Simulation summary

We ran r²SCAN on orthorhombic Sn4OF6 [P212121] and found that its C44 is 7.4 GPa, its C55 is 16.8 GPa and its C66 is 10.7 GPa.
When orthorhombic Hf3Zr6N [Cmc21] is calculated with r²SCAN, the C44 is 57.8 GPa, the C55 is 59.1 GPa and the C66 is 55.7 GPa.
When orthorhombic Bi2TeSe2 [Immm] is calculated with r²SCAN+rVV10, the C44 is 5.4 GPa, the C55 is 27.4 GPa and the C66 is 16.9 GPa.
When monoclinic SrV6O11 [P21/m] is calculated with r²SCAN+U, the C46 is 0.1 GPa.
When orthorhombic ScRhSi2 [Pnma] is calculated with r²SCAN, the C11 is 298 GPa, the C12 is 96.4 GPa, the C13 is 54.8 GPa, the C22 is 261 GPa, the C23 is 85.0 GPa and the C33 is 317 GPa.
When monoclinic Ti4Nb2C3S3 [C2/c] is calculated with r²SCAN, the C44 is 151 GPa, the C55 is 152 GPa, the C66 is 128 GPa, the C15 is 0.0 GPa, the C25 is -0.1 GPa and the C35 is 0.0 GPa.
When orthorhombic ZrTaRu [Cmcm] is calculated with r²SCAN, the C44 is 106 GPa, the C55 is 75.4 GPa and the C66 is 76.1 GPa.
We ran r²SCAN on Y2ScCu4Ge2Si2 [Immm] and found that its C11 is 229 GPa, its C12 is 75.6 GPa, its C13 is 55.0 GPa, its C22 is 202 GPa, its C23 is 58.1 GPa and its C33 is 220 GPa.
When rhombohedral Sc3Rh4 [R-3] is calculated with r²SCAN, the C11 is 234 GPa, the C12 is 126 GPa, the C13 is 113 GPa, the C33 is 249 GPa, the C44 is 34.3 GPa and the C14 is -9.2 GPa.
We ran r²SCAN+rVV10 on cubic CuZnCr4Te8 [F-43m] and found that its C11 is 93.4 GPa, its C12 is 46.9 GPa and its C44 is 23.1 GPa.
When trigonal Ca3Y2Mg4 [P-3m1] is calculated with r²SCAN, the C11 is 64.8 GPa, the C12 is 17.4 GPa, the C13 is 13.2 GPa, the C33 is 67.8 GPa, the C44 is 16.5 GPa and the C14 is -11.4 GPa.
We ran r²SCAN+rVV10 on La4SiAs2Se [P2/m] and found that its C11 is 122 GPa, its C12 is 36.9 GPa, its C13 is 48.2 GPa, its C22 is 116 GPa, its C23 is 50.3 GPa and its C33 is 106 GPa.